Calculated properties

compound & symmetry & case & functional & remark & result \\
\hline
tetragonal Cu$_4$MgY$_5$ & P4/mmm & - & r2SCAN meta-GGA & - & incompressibility 63 GPa \\
triclinic Ag$_4$CaF$_6$ & P1 & n-type conduction & r2SCAN + SOC & The undoped crystal's own electrons and holes change the coefficient by 10 μV/K or more up to 10¹⁸ per cm³ at 900 K, and the second set's often at heavier doping and lower temperature too. Those values hang on the gap, and on giving electrons and holes the same relaxation time. r2SCAN usually makes a gap too narrow. HSE06 gives these bands a gap of 2.35 eV & Seebeck coefficient α for a doping density of 1e+18/cm³ at 900 K -529 μV K⁻¹; Seebeck coefficient α for a doping density of 1e+19/cm³ at 900 K -368 μV K⁻¹; Seebeck coefficient α for a doping density of 1e+20/cm³ at 900 K -182 μV K⁻¹ \\
hexagonal Mg$_2$SrAs$_2$ & P6$_3$/mmc & - & r2SCAN meta-GGA & - & incompressibility 51 GPa \\
triclinic SnFe$_2$LaO$_6$ & P1 & - & r2SCAN+U & - & elastic constant C$_{44}$ 45.8 GPa; elastic constant C$_{55}$ 53.2 GPa; elastic constant C$_{66}$ 68.9 GPa; elastic constant C$_{14}$ 2.6 GPa; elastic constant C$_{15}$ 14.7 GPa; elastic constant C$_{16}$ 4.5 GPa \\
rhombohedral AlPd$_4$Mg$_2$La & R$\bar{3}$m & - & r2SCAN meta-GGA & - & interband imaginary permittivity ε″ at 0.5 eV 102; interband imaginary permittivity ε″ at 0.75 eV 75; interband imaginary permittivity ε″ at 1 eV 47; interband imaginary permittivity ε″ at 1.25 eV 25; interband imaginary permittivity ε″ at 1.5 eV 18; interband imaginary permittivity ε″ at 2 eV 9.8 \\
tetragonal Cu$_3$AgRb$_4$F$_{12}$ & I4/mmm & - & r2SCAN meta-GGA & - & cell volume per atom 14.6 A^3/atom \\
In3Mo4N8 & P63/mmc & - & r2SCAN meta-GGA & - & volumetric mass density 7.92 g/cm³; cohesive energy (E$_{coh}$) 4.84 eV atom⁻¹; total DOS at the Fermi energy 0.152 per eV per atom \\
quartz-type GeO$_2$ & - & $\mathrm{V_{Ge}}$–$\mathrm{Hf_{Ge}}$ pair & HSE06 hybrid DFT & the host may rearrange around Hf_Ge–v_Ge(+2); the host may rearrange around Hf_Ge–v_Ge(+1); a lower state of Hf_Ge–v_Ge(+2) may be missing & (2+/+) defect level above the top of the valence band 0.28 eV; (2+/+) defect level below the bottom of the conduction band 5.18 eV \\
orthorhombic Mn$_4$La$_2$Ra$_2$O$_{11}$ & Cmmm & - & HSE06 hybrid DFT & - & max abs(m) in Mn atomic spheres 3.30 μB \\
tetragonal ordered Mg$_{0.25}$Cd$_{0.75}$Te & I$\bar{4}$2m & $\mathrm{Li_{Cd}}$ center, 2b site (0, 0, 0.5), under growth conditions most favorable to the defect & r2SCAN+rVV10 with HSE06 band edges & - & formation energy with the Fermi level at midgap 0.21 eV \\
ZnInGaTe2Se2 & C2 & - & HSE06 + SOC & - & intrinsic σ/τ at 900 K 0.00021 ×10¹⁸ per Ω m s \\
hexagonal NiNb$_3$S$_6$ & P6$_3$22 & $\mathrm{Mn_{Ni}}$ center, site fraction 1/4 & PBEsol+DMFT & - & maximum long-time d-shell magnetic moment in the paramagnetic phase 4.215 μB; largest equal-time local magnetic moment of any d shell 4.284 μB \\
PuO2 & Fm-3m & neutral O vacancy, 24-atom cell & r2SCAN meta-GGA & doubtful & density of states within about 0.4 eV of the Fermi energy 0.534 states/eV per atom; degree of spin polarisation around E$_F$ 100 % \\
monoclinic PbSn$_2$GeSe$_2$Te$_2$ & Pm & (001)-plane biaxial strain: +0.8% & DFT-LDA & - & cell volume per atom 27.5 A^3/atom \\
Hf6In5Sb & Cmmm & - & r2SCAN meta-GGA & - & Hf 5d orbital occupancy per atom 3.1; occupied Hf 5d band centre relative to E$_F$ -1.92 eV; In 5s orbital occupancy per atom 1.0; occupied In 5s band centre relative to E$_F$ -6.38 eV; In 5p orbital occupancy per atom 2.3; occupied In 5p band centre relative to E$_F$ -3.29 eV \\
In$_{0.5625}$Ga$_{0.4375}$As$_{0.3125}$P$_{0.6875}$/Ga$_{0.9375}$In$_{0.0625}$As heterostructure, (001) orientation, at the in-plane lattice constant of GaAs & - & - & HSE06 + SOC & - & conduction band offset ΔE$_c$ (positive if lower in the first layer) -0.012 eV; valence band offset ΔE$_v$ (positive if lower in the second layer) -0.235 eV; calculated band gap E$_g$ of the first layer 1.438 eV; calculated band gap E$_g$ of the second layer 1.191 eV \\